Simulation summary

Q: What does r2SCAN+rVV10 give for Na2PbTeSe (space group Cmcm)?
A: The occupied Te 5p band center relative to the valence band maximum is -1.92 eV, the Se 4p PDOS per atom integrated over occupied states is 4.8 and the occupied Se 4p band center relative to the valence band maximum is -2.10 eV.

Q: What does r²SCAN give for Cu2ZnSiSe2S2 (space group Fmm2)?
A: The occupied Se 4p band center relative to the valence band maximum is -3.85 eV, the S 3p PDOS per atom integrated over occupied states is 4.9 and the occupied S 3p band center relative to the valence band maximum is -4.53 eV.

Q: What does r2SCAN+rVV10 give for BaYAgS3 (space group C2/m)?
A: The occupied S 3p band center relative to the valence band maximum is -2.52 eV.

Q: What does r2SCAN+rVV10 give for Na3Bi2CrSe6 (space group C2/m)?
A: The occupied Se 4p band center relative to the valence band maximum is -2.30 eV.